DFT results

Within r2SCAN, Zr4CrCN4 [#44] is found to have a net magnetization of 0.2 μB per atom.